Computed values

TaV2O6 (tantalum vanadium oxide) (Amm2, #38) | r2SCAN+U | isochoric molar heat capacity at 50 K 17.1 J/(mol K) | isochoric molar heat capacity at 100 K 55.8 J/(mol K) | isochoric molar heat capacity at 200 K 127.8 J/(mol K) | isochoric molar heat capacity at 298 K 167.4 J/(mol K) | isochoric molar heat capacity at 600 K 207.0 J/(mol K) | isochoric molar heat capacity at 1000 K 217.8 J/(mol K)
ZrV2O7 (zirconium vanadium oxide) (Pa-3, #205) | DFT-r2SCAN | isochoric molar heat capacity at 50 K 39 J/(mol K) | isochoric molar heat capacity at 100 K 88 J/(mol K) | isochoric molar heat capacity at 200 K 151 J/(mol K) | isochoric molar heat capacity at 298 K 184 J/(mol K) | isochoric molar heat capacity at 600 K 226 J/(mol K) | isochoric molar heat capacity at 1000 K 240 J/(mol K)
brownmillerite-type Ca2Cr2O5 | r2SCAN+U | isochoric molar heat capacity at 50 K 20.7 J/(mol K) | isochoric molar heat capacity at 100 K 70.2 J/(mol K) | isochoric molar heat capacity at 200 K 141.3 J/(mol K) | isochoric molar heat capacity at 298 K 175.5 J/(mol K) | isochoric molar heat capacity at 600 K 209.7 J/(mol K) | isochoric molar heat capacity at 1000 K 218.7 J/(mol K)
LaIr2B2C (I4/mmm, #139) | DFT-r2SCAN | isochoric molar heat capacity at 50 K 30.0 J/(mol K) | isochoric molar heat capacity at 100 K 62.4 J/(mol K) | isochoric molar heat capacity at 200 K 99.0 J/(mol K) | isochoric molar heat capacity at 298 K 117.6 J/(mol K) | isochoric molar heat capacity at 600 K 138.0 J/(mol K) | isochoric molar heat capacity at 1000 K 145.2 J/(mol K)
La6SbO12 (R-3, #148) | DFT-r2SCAN | isochoric molar heat capacity at 50 K 84 J/(mol K) | isochoric molar heat capacity at 100 K 203 J/(mol K) | isochoric molar heat capacity at 200 K 346 J/(mol K) | isochoric molar heat capacity at 298 K 405 J/(mol K) | isochoric molar heat capacity at 600 K 454 J/(mol K) | isochoric molar heat capacity at 1000 K 467 J/(mol K)
Ag2F5 (P-1) | DFT-r2SCAN | isochoric molar heat capacity at 50 K 43.4 J/(mol K) | isochoric molar heat capacity at 100 K 86.8 J/(mol K) | isochoric molar heat capacity at 200 K 132.3 J/(mol K) | isochoric molar heat capacity at 298 K 151.2 J/(mol K) | isochoric molar heat capacity at 600 K 168.0 J/(mol K) | isochoric molar heat capacity at 1000 K 172.2 J/(mol K)
SrMgB2O5 (P21/c, #14) | DFT-r2SCAN | isochoric molar heat capacity at 50 K 20.7 J/(mol K) | isochoric molar heat capacity at 100 K 58.5 J/(mol K) | isochoric molar heat capacity at 200 K 109.8 J/(mol K) | isochoric molar heat capacity at 298 K 141.3 J/(mol K) | isochoric molar heat capacity at 600 K 189.0 J/(mol K) | isochoric molar heat capacity at 1000 K 208.8 J/(mol K)
WMoF6 (tungsten molybdenum fluoride) (R-3, #148) | r2SCAN+U | isochoric molar heat capacity at 50 K 37.6 J/(mol K) | isochoric molar heat capacity at 100 K 86.4 J/(mol K) | isochoric molar heat capacity at 200 K 141.6 J/(mol K) | isochoric molar heat capacity at 298 K 167.2 J/(mol K) | isochoric molar heat capacity at 600 K 189.6 J/(mol K) | isochoric molar heat capacity at 1000 K 196.0 J/(mol K)